First-principles data

Ag5Al4 (P-1); DFT-r2SCAN; unit cell volume 147.6 Å³; number of formula units Z 1
K4CdAs2 (R-3m); r2SCAN+rVV10; unit cell volume (hexagonal axes, Z = 3) 790.5 Å³
Li2HfP2 (P-3m1); DFT-r2SCAN; unit cell volume (Z = 1) 83.85 Å³
Ga7As3Sb4 (R3); PET-MAD-S 1.6 (machine-learned potential); unit cell volume (hexagonal axes, Z = 3) 1098 Å³
Nb4Mn3Be5 (P-6m2); DFT-r2SCAN; unit cell volume 149.5 Å³; number of atoms in the cell 12
Ir6SnGe2B6 (Fmmm); DFT-PBEsol; unit cell volume 719.3 Å³; number of atoms in the cell 60; volume per atom 11.99 Å³
GeSbTe3 (R3m); rev-vdW-DF2; unit cell volume (hexagonal axes, Z = 3) 453.0 Å³
GaO (R3m); DFT-PBE; unit cell volume (hexagonal axes) 85.97 Å³; number of atoms in the cell 6
LiCuGa2S4 (I-42m); PET-OMat-S (machine-learned potential); unit cell volume 312.4 Å³; number of atoms in the cell 16
Li2LaNpO2Se2 (P4mm); DFT-r2SCAN; unit cell volume 147.8 Å³; number of atoms in the cell 8
HfSn2S6 (P-31m); HSE06+D3; unit cell volume (Z = 1) 197.2 Å³
LaNi2Zn (Pnma); DFT-PBE; unit cell volume 283.5 Å³; number of atoms in the cell 16
BaPdGaGe2 (Fmm2); DFT-PBEsol; unit cell volume 426.5 Å³; number of formula units Z 4
HfZrAg2 (P4mm); vdW-DF3-opt2; unit cell volume 77.60 Å³; number of formula units Z 1
zincblende GaAs (F-43m); BLYP; unit cell volume (Z = 4) 201.1 Å³; volume per atom 25.14 Å³
Pb7S2Br10 (Pm); r2SCAN+rVV10; unit cell volume 558.8 Å³; number of atoms in the cell 19; volume per atom 29.41 Å³
TiHfCN (R-3m); MACE-MPA-0 (machine-learned potential); unit cell volume (hexagonal axes, 24 atoms) 266.3 Å³
RbAu5 (P6/mmm); rev-vdW-DF2; unit cell volume (Z = 1) 132.4 Å³
GeZr2TiO8 (C222); MACE-MPA-0 (machine-learned potential); unit cell volume 315.7 Å³; number of atoms in the cell 24
BaYCuSe3 (Cmcm); DFT-r2SCAN; unit cell volume 622.7 Å³; number of formula units Z 4; volume per atom 25.95 Å³
ZnNb6Te8 (P-3); DFT-r2SCAN; unit cell volume (15 atoms) 367.5 Å³; volume per atom 24.50 Å³
In2SnPb (I-42d); DFT-PBEsol; unit cell volume (16 atoms) 442.7 Å³
Bi2GeO5 (Cmc2_1); PET-OMAD-S (machine-learned potential); unit cell volume (Z = 4) 461.3 Å³
MnTe (P63/mmc); DFT-PBEsol; unit cell volume 85.94 Å³; number of formula units Z 2; volume per atom 21.48 Å³
ordered Si0.5Ge0.5 (Imm2); DFT-PBE; unit cell volume 439.2 Å³; number of atoms in the cell 20
Be3SiO5 (P2_1); DFT-r2SCAN; unit cell volume (18 atoms) 153.2 Å³; volume per atom 8.510 Å³
Sr3As2 (Immm); DFT (LDA); unit cell volume 374.2 Å³; number of atoms in the cell 10
Rb4Pa3PuS12 (Im-3m); r2SCAN+rVV10; unit cell volume 1136 Å³; number of formula units Z 2; volume per atom 28.39 Å³
Ba4HfZrPb2O12 (I4/mmm); SevenNet-l3i5 (machine-learned potential); unit cell volume 630.8 Å³; number of formula units Z 2; volume per atom 15.77 Å³
Li4AgCl5 (R-3m); DFT-PBE; unit cell volume (hexagonal axes, 30 atoms) 543.4 Å³
Sn2Te5 (C2/m); DFT-r2SCAN; unit cell volume 450.2 Å³; number of formula units Z 2
In5Al3As8 (Cm); MACE-MPA-0 (machine-learned potential); unit cell volume 866.3 Å³; number of formula units Z 2